Computed values

Q: What does r2SCAN+rVV10 give for La4CSe2S (space group P2/m)?
A: The shear modulus is 45.8 GPa, the Young's modulus is 116 GPa, the Poisson ratio is 0.27, the density is 6.12 g/cm³, the hydrostatic bulk modulus is 82.6 GPa and the universal anisotropy index is 1.1.

Task: estimate the DFT (r2SCAN) result for the calcium palladium boride Ca3Pd7B2 (space group R-3m).
Answer: plasma frequency 3.01 eV, rms Fermi velocity 5.53 ×10⁵ m/s, resistivity times mean free path 32.0 ×10⁻¹⁶ Ω m², lowest plasma frequency 2.44 eV, highest plasma frequency 3.90 eV and resistivity times mean free path along best axis 21.0 ×10⁻¹⁶ Ω m²

Q: What does r2SCAN+rVV10 give for Ag3Po2Cl2 (space group C2/m)?
A: The mean Bader charge (Ag) is 0.39 e, the mean Bader charge (Po) is 0.02 e and the mean Bader charge (Cl) is -0.61 e.

Task: estimate the r2SCAN+SOC result for a neutral B interstitial in Hf4Zr3N8 (space group C2/m) (30-atom cell).
Answer: density of states within about 0.4 eV of the Fermi level 0.251 states/eV per atom

Q: What does G0W0 from HSE06 with spin-orbit coupling give for half-Heusler LiInGe?
A: The inversion energy by G0W0 (negative if inverted) is 0.09 eV, the margin of the class by G0W0 is 0.09 eV and the lasting inversion energy by G0W0 is 0.09 eV.

Q: What does r2SCAN+rVV10 give for the (100) surface of HfZrSe4 (space group C2/m) (ending in 2 Se over HfZr)?
A: The outer atoms move out from slab middle (Se) is 0.01 Å.

Q: What does DFT (r2SCAN) give for the thallium europium molybdenum oxide TlEuMo2O8 (space group P4/nnc)?
A: The shear modulus is 29.8 GPa, the Young's modulus is 75.1 GPa, the Poisson ratio is 0.26, the density is 6.04 g/cm³, the hydrostatic bulk modulus is 50.7 GPa and the universal anisotropy index is 0.33.

Q: What does r2SCAN+rVV10 give for Bi4Te3Se3 (space group R3m)?
A: The gap slope with pressure is -116 meV/GPa, the calculated gap slope with log volume is 3.36 eV, the calculated least direct gap slope with log volume is 3.36 eV and the hydrostatic bulk modulus is 29.0 GPa.